| Compound | Symmetry | Functional | Result |
|---|---|---|---|
| Ca3GeS4 | Pmmn | HSE06 | cell volume 363.8 Å³; number of atoms in the cell 16; volume per atom 22.74 Å³ |
| Ag$_3$Al | C2/c | MACE-MPA-0 (machine-learned potential) | unit cell volume (Z = 4) 276.2 Å³; volume per atom 17.26 Å³ |
| Y$_3$N | R$\bar{3}$c | PBEsol | cell volume (hexagonal axes) 543.6 Å³; number of atoms in the cell 24 |
| CsCrS$_2$ | R$\bar{3}$m | r2SCAN | cell volume (hexagonal axes, Z = 3) 277.4 Å³ |
| Sn$_2$Nb$_2$O$_7$ pyrochlore | - | r2SCAN | conventional cell volume (Z = 8) 1197 Å³ |
| Mn3Si | Fm-3m | r²SCAN0 | unit cell volume (Z = 4) 243.0 Å³; volume per atom 15.19 Å³ |
| Ag$_2$O | Fm$\bar{3}$m | optB88-vdW | unit-cell volume 189.6 Å³; number of atoms in the cell 12 |
| Co$_4$PtAl$_5$ | P4/mmm | r2SCAN | volume of the unit cell (Z = 1) 119.0 Å³ |
| CdZnSi$_2$O$_6$ | R3 | PBEsol | unit cell volume (hexagonal axes) 293.4 Å³; number of formula units Z 3; volume per atom 9.780 Å³ |
| TiGeO$_4$ | P$\bar{4}$2$_1$m | PBEsol | cell volume V (12 atoms) 119.5 Å³; volume per atom 9.957 Å³ |
| Pd3Au | I4/mmm | LAK | cell volume (8 atoms) 136.3 Å³ |
| InAlO$_3$ | C2/m | PBEsol | conventional cell volume (Z = 4) 236.8 Å³ |
| ordered InP$_{0.4}$As$_{0.2}$Sb$_{0.4}$ | R3m | PBEsol | unit cell volume (hexagonal axes) 885.1 Å³; number of atoms in the cell 30; volume per atom 29.50 Å³ |
| ordered Hf$_{0.75}$Zr$_{0.25}$O$_2$ | Pm | MACE-MPA-0 (machine-learned potential) | unit cell volume 122.8 Å³; number of atoms in the cell 12 |
| HfTi$_2$Al$_5$ | I4/mmm | r2SCAN | unit cell volume 262.7 Å³; number of formula units Z 2; volume per atom 16.42 Å³ |
| Fe$_2$B | I4/mcm | PET-OMat-S (machine-learned potential) | unit cell volume 108.3 Å³; number of formula units Z 4 |
| CaZr$_4$N$_5$ | I4/m | PET-OMat-S (machine-learned potential) | cell volume V 249.1 Å³; number of atoms in the cell 20 |
| Tc4Os4CN | P-6m2 | r2SCAN | unit-cell volume 123.1 Å³; number of atoms in the cell 10 |
| Au$_3$Ag$_2$Cu$_2$Al$_2$ | P3m1 | PBEsol | unit cell volume (9 atoms) 136.7 Å³; volume per atom 15.19 Å³ |
| ordered CdSnAs$_{0.5}$P$_{1.5}$ | Pc | r2SCAN | unit-cell volume (16 atoms) 421.1 Å³ |
| 3R-NbSe$_2$ | - | rVV10 | unit-cell volume (hexagonal axes, 9 atoms) 205.3 Å³ |
| fcc Pt | - | PBEsol | volume of the unit cell (4 atoms) 60.07 Å³ |
| MgNiTi$_4$O$_8$ | F$\bar{4}$3m | PBEsol | volume of the conventional unit cell (56 atoms) 590.1 Å³; volume per atom 10.54 Å³ |
| B2 ScRu | Pm$\bar{3}$m | PBEsol | unit cell volume 31.77 Å³; number of atoms in the cell 2 |